1. Tl₂SrSe₂O₈ in No. 166: DFT (r2SCAN) (remark: has imaginary modes) ε∞ 3.50, optical index n 1.87, refractive index anisotropy (Δn) 0.036, sub-bandgap reflectance 0.092, electronic polarizability αe 23.1 Å³ per formula unit, highest infrared-active longitudinal optical mode frequency 918 cm^-1